| Crystal | Symmetry | System | Theory | Remark | Result |
|---|---|---|---|---|---|
| FeCo₁₀B₃ | Fm3̄m, No. 225 | V_B[0], B-rich | r²SCAN | - | ΔE_f without atomic relaxation 1.75 eV; change in total magnetic moment 1.6 μB |
| HfNiSi | Pnma, No. 62 | V_Ni[0], Ni-rich | r²SCAN | - | ΔE_f without atomic relaxation 2.50 eV; change in total magnetic moment 0.0 μB |
| ErNiC₂ | Amm2, No. 38 | V_C[0], C-rich | r²SCAN | - | ΔE_f without atomic relaxation 2.18 eV; net magnetic moment change without the 4f contribution 0.0 μB |
| La₃Ni₃Zn | Cmcm, No. 63 | V_Zn[0], Zn-rich | r²SCAN | ends as Ni on Zn's site beside a vacancy of Ni | ΔE_f without atomic relaxation 1.83 eV; change in total magnetic moment 0.0 μB |
| LaY₃O₆ | C2, No. 5 | V_O[0], site 4c at 0.15 0.63 0.53, O-rich | r²SCAN | - | ΔE_f without atomic relaxation 7.02 eV; change in total magnetic moment 0.0 μB |
| Sr5CaO6 | C2/m | neutral Sr vacancy, site 4g at 0 0.33 0, Sr-rich | r²SCAN | - | ΔE_f without atomic relaxation 9.13 eV; change in total magnetic moment 1.9 μB |
| monoclinic Gd2O3 | C2/m | neutral Gd vacancy, site 4i at 0.47 0 0.19, Gd-rich | r²SCAN | - | ΔE_f without atomic relaxation 14.52 eV; change in total magnetic moment 6 μB |
| BaPtSb | P6̄m2, No. 187 | V_Pt[0], Pt-rich | r²SCAN+rVV10 | - | ΔE_f without atomic relaxation 1.15 eV; change in total magnetic moment 0.0 μB |